Calculated properties

ZrNb5 (Cmmm, #65) | r2SCAN meta-GGA | bulk modulus B_0: 151 GPa
ZrRu4Si3 (P4/mmm) | DFT (PBEsol) | bulk modulus B_0: 256 GPa
Ti2IrPtCu2In2 (P-4m2, #115) | r2SCAN meta-GGA | bulk modulus B_0: 170 GPa
Ca5Cd4Sn (P4/mmm, #123) | MACE-MPA-0 (machine-learned potential) | bulk modulus B_0: 29 GPa